First-principles data

Co2TaB4 (space group Immm) by r²SCAN -> V/N 8.3 Å^3/atom
BiP5 (space group P21/m) by r²SCAN -> elastic stiffness constant C46 -9.3 GPa
AlYO3 (space group Pnma), europium-on-yttrium substitution by HSE06 -> (0/+) level relative to the valence band maximum 0.04 eV, (0/+) level's depth below the conduction band minimum 7.39 eV, (-/0) level relative to the valence band maximum 4.20 eV, (-/0) level's depth below the conduction band minimum 3.23 eV
FeNiLaCaO6 (space group Pc) by r2SCAN+U -> zz component of the Ca electric-field-gradient tensor in its principal axis system -1.92 ×10²¹ V/m², ηQ(Ca) 0.47, magnitude of the Ca quadrupole coupling constant 1.89 MHz, highest nuclear quadrupole resonance frequency of calcium 0.396 MHz, zz component of the La electric-field-gradient tensor in its principal axis system -8.79 ×10²¹ V/m², ηQ(La) 0.58
Al3Zn4AgBa2 (space group P-4m2) by r²SCAN -> zz component of the Ba electric-field-gradient tensor in its principal axis system -3.70 ×10²¹ V/m², ηQ(Ba) 0.15, magnitude of the Ba quadrupole coupling constant 21.1 MHz, highest nuclear quadrupole resonance frequency of barium 10.6 MHz, zz component of the Ag electric-field-gradient tensor in its principal axis system 12.3 ×10²¹ V/m², ηQ(Ag) 0.00
ZrNiGe4 (space group P4/mmm) by PBEsol -> DOS within ~0.2 eV of EF 0.438 states/eV per atom
ScAg2F6 (space group Pnnm) by r²SCAN -> partial DOS of Ag 4d states at EF per eV and Ag atom 0.33, partial DOS of Sc 3d states at EF per eV and Sc atom 0.013, partial DOS of F 2p states at EF per eV and F atom 0.038
SrMnTeO6 (space group P312) by r2SCAN+U -> elastic stiffness constant C11 242 GPa, elastic stiffness constant C12 103 GPa, elastic stiffness constant C13 58.6 GPa, elastic stiffness constant C33 126 GPa, elastic stiffness constant C44 44.8 GPa, elastic stiffness constant C15 -18.0 GPa
Au3Cu5Co2Fe2 (space group Cm), -1.5% biaxial strain in the (001) plane, other dimensions held by MACE-MPA-0 (machine-learned potential) -> strain energy 6.193 meV per atom, average in-plane stress (σxx + σyy)/2 (tensile > 0) -5.102 GPa
NiZr2Ge2 (space group C2/m) by r²SCAN -> elastic stiffness constant C44 107 GPa, elastic stiffness constant C55 77.4 GPa, elastic stiffness constant C66 89.5 GPa, elastic stiffness constant C15 -9.7 GPa, elastic stiffness constant C25 15.3 GPa, elastic stiffness constant C35 7.2 GPa
Au2BaO4 (space group I41/a), -1.2% uniaxial strain along [001] by r²SCAN -> lowest zone-center optical phonon frequency (negative if imaginary) 87.37 1/cm, direction-averaged optical dielectric constant 5.780, zero-frequency electronic refractive index (directional average) 2.404
PtSnO4(110) surface (space group I41md), 4.6 Å film by HSE06 -> surface formation energy 1.59 J/m²